band alignment in G0W0 (on r2SCAN's bands) gives the (010) surface of V2MoO8 in Pmn21 a surface ionisation energy by G0W0 of 9.13 eV and a surface electron affinity by G0W0 at the most stable face of 6.41 eV.
band alignment in G0W0 (on r2SCAN's bands) gives the (112) surface of InAsO4 in Cmcm a surface ionisation energy by G0W0 of 9.32 eV and a surface electron affinity by G0W0 at the most stable face of 5.03 eV.
band alignment in G0W0 (on r2SCAN's bands) predicts that the (110) B2 TlCl surface has a surface ionisation energy by G0W0 of 6.80 eV and a surface electron affinity by G0W0 of 3.16 eV.